Compound & Symmetry & Theory & Remark & Result \\
\hline
Mg$_{3}$In$_{2}$Se$_{6}$ & R3 & PBEsol+D3 & - & volume of the unit cell (hexagonal axes) 880.4 Å³; number of formula units Z 3 \\
BaTaNO$_{2}$ & P4/mmm & DFT (PBEsol) & - & volume of the conventional unit cell 68.69 Å³; number of atoms in the cell 5; volume per atom 13.74 Å³ \\
L12 PdCu$_{3}$ & - & PET-OMat-S (machine-learned potential) & - & cell volume V (4 atoms) 51.07 Å³ \\
Nb2WSiGe & Pmc21 & vdW-DF3-opt1 & - & unit cell volume 156.0 Å³; number of formula units Z 2 \\
YHf$_{3}$N$_{4}$ & C2/m & DFT (r2SCAN) & - & unit cell volume (Z = 2) 195.2 Å³ \\
TiIr2Ga & I4/mmm & DFT (PBEsol) & - & conventional cell volume 113.1 Å³; number of atoms in the cell 8 \\
K$_{2}$SrTa$_{2}$O$_{7}$ & I4/mmm & DFT (r2SCAN) & - & unit-cell volume (Z = 2) 344.7 Å³ \\
Pb$_{6}$SnS$_{7}$ & R$\bar{3}$ & SevenNet-0 (machine-learned potential) & - & unit-cell volume (hexagonal axes) 1127 Å³; number of atoms in the cell 42 \\
NiCu$_{6}$ & C2/m & HSE12 & - & unit cell volume 164.0 Å³; number of formula units Z 2; volume per atom 11.71 Å³ \\
TiNbMo2N4 & P-3m1 & DFT (PBEsol) & - & cell volume V (16 atoms) 157.8 Å³; volume per atom 9.864 Å³ \\
Mo3Al2C & P4132 & DFT (r2SCAN) & - & unit-cell volume (24 atoms) 321.6 Å³; volume per atom 13.40 Å³ \\
ordered Sn$_{0.25}$Si$_{0.25}$Ge$_{0.5}$ & R3m & DFT (r2SCAN) & - & unit cell volume (hexagonal axes) 298.6 Å³; number of atoms in the cell 12; volume per atom 24.88 Å³ \\
Sb & Fm-3m & r²SCAN+rVV10 & - & unit cell volume 107.3 Å³; number of atoms in the cell 4 \\
La$_{2}$Fe$_{3}$CoGe$_{4}$ & C222 & DFT (PBEsol) & - & cell volume 332.4 Å³; number of atoms in the cell 20; volume per atom 16.62 Å³ \\
RaPd(IO3)4 & P1 & DFT (r2SCAN) & - & conventional cell volume (Z = 1) 312.3 Å³; volume per atom 17.35 Å³ \\
Ni2PdSn2 & P3m1 & DFT (PBEsol) & - & volume of the conventional unit cell (5 atoms) 80.21 Å³ \\
HfAuAl & F$\bar{4}$3m & DFT (r2SCAN) & doubtful: two programs disagree under PBEsol & volume of the conventional unit cell 242.7 Å³; number of atoms in the cell 12; volume per atom 20.22 Å³ \\
SnSe & Fmm2 & r²SCAN+rVV10 & - & unit-cell volume 459.2 Å³; number of atoms in the cell 16; volume per atom 28.70 Å³ \\
chalcopyrite CdSiAs$_{2}$ & - & DFT (r2SCAN) & - & unit cell volume (Z = 4) 383.5 Å³; volume per atom 23.97 Å³ \\
rock-salt PbSe & Fm-3m & DFT (PBEsol) & - & volume of the conventional unit cell 226.8 Å³; number of atoms in the cell 8 \\
TaCl$_{3}$ & C2/m & HSE06+D3 & - & unit cell volume (Z = 4) 357.8 Å³ \\
HfMoN & P3m1 & DFT (PBEsol) & - & cell volume 40.36 Å³; number of atoms in the cell 3; volume per atom 13.45 Å³ \\
Pb4Sn2Ta2O13 & Imm2 & SevenNet-l3i5 (machine-learned potential) & - & cell volume V 621.7 Å³; number of atoms in the cell 42 \\
cubic BaSnO$_{3}$ & - & PBE0 & - & unit cell volume 69.95 Å³; number of formula units Z 1 \\